DFT results

| crystal | space group | case | theory | result |
|---|---|---|---|---|
| InGa$_{3}$AsBi$_{3}$ | Amm2, no. 38 | -0.5% biaxial strain in the (001) plane | MACE-MPA-0+D3(BJ) (machine-learned potential) | lowest optical phonon at the zone centre (negative if imaginary) 32.30 cm⁻¹ |
| Sn$_{2}$Co$_{6}$B | Fm$\bar{3}$m, no. 225 | (331) facet | DFT (r2SCAN) | surface energy 1.7 J/m2 |
| Y4MnOS6 | P63mc | - | r2SCAN shifted to the HSE06 gap | onset of direct absorption at 1 per μm 3.26 eV; calculated onset above band gap 0.13 eV; onset of direct absorption at 10 per μm 4.10 eV; direct absorption at 589 nm 0.00 per μm; efficiency of an ideal solar cell 0.5 μm thick by direct absorption 2.3 % |
| InY$_{3}$O | P6$_{3}$/mmc, no. 194 | - | DFT (r2SCAN) | lattice constant a 6.804 Å; lattice constant c 5.564 Å |